- B2 InYb: r2SCAN (remark: One compound that might be among its lowest competing phases, Yb28In11 (structure by analogy, space group Imm2, with 39 atoms in its primitive cell), went uncalculated, so the energy above the hull may be too low) energy above hull 0.0 meV/atom
- orthorhombic AuClCs2 (Cmcm): r2SCAN+rVV10 energy above hull 34 meV/atom, cohesive energy 2.97 eV/atom, density 5.14 g/cm³, formation energy with spin-orbit coupling -1.276 eV/atom
- triclinic C14H15N5O (P-1): r2SCAN+rVV10 energy above hull 234 meV/atom, cohesive energy 4.90 eV/atom, density 1.47 g/cm³
- orthorhombic FeNaO3Rb2 (Cmme): r2SCAN+U energy above hull 0.0 meV/atom, density 4.07 g/cm³
- rhombohedral C4CaCd3O12 (R32): r2SCAN energy above hull 26 meV/atom, cohesive energy 5.20 eV/atom, density 4.27 g/cm³
- Cd(NO3)(OH) (P21/c): r2SCAN energy above hull 0.0 meV/atom, cohesive energy 3.60 eV/atom, density 4.06 g/cm³
- Ba5Nb2O9(O2) (C2/c): r2SCAN energy above hull 0.0 meV/atom, cohesive energy 5.99 eV/atom, density 5.97 g/cm³
- trigonal AcFeO6Pu (P312): r2SCAN+U energy above hull 53 meV/atom, density 7.61 g/cm³, formation energy with spin-orbit coupling -2.808 eV/atom
- monoclinic F7ScSn (P21): r2SCAN energy above hull 5 meV/atom, cohesive energy 4.87 eV/atom, density 4.15 g/cm³, formation energy with spin-orbit coupling -3.374 eV/atom
- CdSiTeO6 (P-31c): r2SCAN energy above hull 19 meV/atom, cohesive energy 4.57 eV/atom, density 5.90 g/cm³, formation energy with spin-orbit coupling -1.773 eV/atom
- GdYO2Cl2 (P4mm): r2SCAN energy above hull 10 meV/atom, cohesive energy 6.14 eV/atom, density 5.62 g/cm³
- rhombohedral Cd2FeO6Sb (R3): r2SCAN+U energy above hull 0.0 meV/atom, density 6.69 g/cm³, formation energy with spin-orbit coupling -1.592 eV/atom
- monoclinic silver bismuth tungstate (AgBiW2O8) (C2/m): r2SCAN energy above hull 0.0 meV/atom, cohesive energy 5.54 eV/atom, density 8.39 g/cm³, formation energy with spin-orbit coupling -1.827 eV/atom
- orthorhombic AuKTe3U (Cmcm): r2SCAN+rVV10 energy above hull 0.0 meV/atom, cohesive energy 3.97 eV/atom, density 7.41 g/cm³, formation energy with spin-orbit coupling -0.920 eV/atom
- rhombohedral La2NaO6Pa (R3): r2SCAN energy above hull 93 meV/atom, cohesive energy 6.69 eV/atom, density 6.35 g/cm³, formation energy with spin-orbit coupling -3.471 eV/atom
- rhombohedral KO9P3Zn (R3): r2SCAN energy above hull 0.0 meV/atom, cohesive energy 5.03 eV/atom, density 2.72 g/cm³
- rhombohedral Ag2Cl6Os (R-3): r2SCAN+rVV10 energy above hull 0.0 meV/atom, cohesive energy 3.22 eV/atom, density 5.17 g/cm³, formation energy with spin-orbit coupling -0.689 eV/atom
- Rb2YUSe4 (P2/m): r2SCAN+rVV10 energy above hull 4 meV/atom, cohesive energy 4.68 eV/atom, density 5.42 g/cm³, formation energy with spin-orbit coupling -1.810 eV/atom
- cubic HoLiPtSn (F-43m): r2SCAN (remark: 4f levels left out) energy above hull 0.0 meV/atom, density 10.9 g/cm³, formation energy with spin-orbit coupling -1.001 eV/atom
- orthorhombic C8H6ClNO2 (P212121): r2SCAN+rVV10 energy above hull 279 meV/atom, cohesive energy 5.11 eV/atom, density 1.71 g/cm³
- tetragonal Cl7Cs3Sb (P4/mbm): r2SCAN+rVV10 energy above hull 45 meV/atom, cohesive energy 3.07 eV/atom, density 3.44 g/cm³, formation energy with spin-orbit coupling -1.768 eV/atom
- monoclinic Ag3Br2F6Ru (C2/m): r2SCAN energy above hull 0.0 meV/atom, cohesive energy 3.29 eV/atom, density 5.31 g/cm³
- triclinic C4H2Cl2O3 (P-1): r2SCAN+rVV10 energy above hull 232 meV/atom, cohesive energy 4.81 eV/atom, density 1.98 g/cm³
- BaLaBiCuO5 (P4mm): r2SCAN+U energy above hull 83 meV/atom, density 7.16 g/cm³, formation energy with spin-orbit coupling -2.193 eV/atom
- monoclinic BiLi3MnO6 (C2): r2SCAN+U energy above hull 66 meV/atom, density 5.35 g/cm³, formation energy with spin-orbit coupling -1.742 eV/atom
- monoclinic AgCaO4V (P21/m): r2SCAN energy above hull 88 meV/atom, cohesive energy 5.32 eV/atom, density 3.59 g/cm³
- tetragonal Be2La2O7Si (P-421m): r2SCAN energy above hull 0.0 meV/atom, cohesive energy 6.73 eV/atom, density 5.11 g/cm³
- triclinic Cl4CoTl (P-1): r2SCAN+U+rVV10 energy above hull 160 meV/atom, density 4.04 g/cm³, formation energy with spin-orbit coupling -0.828 eV/atom
- TlOCl (Pmmn): r2SCAN+rVV10 energy above hull 0.0 meV/atom, cohesive energy 3.06 eV/atom, density 6.78 g/cm³, formation energy with spin-orbit coupling -0.856 eV/atom
- cubic KNp4O12 (Im-3m): r2SCAN energy above hull 67 meV/atom, cohesive energy 6.03 eV/atom, density 6.87 g/cm³, formation energy with spin-orbit coupling -3.015 eV/atom
- tetragonal BiFO2Zn (P4mm): r2SCAN+rVV10 energy above hull 36 meV/atom, cohesive energy 4.00 eV/atom, density 7.64 g/cm³, formation energy with spin-orbit coupling -1.753 eV/atom
- monoclinic Au2Na2P2S6 (C2): r2SCAN energy above hull 4 meV/atom, cohesive energy 3.39 eV/atom, density 4.23 g/cm³, formation energy with spin-orbit coupling -0.589 eV/atom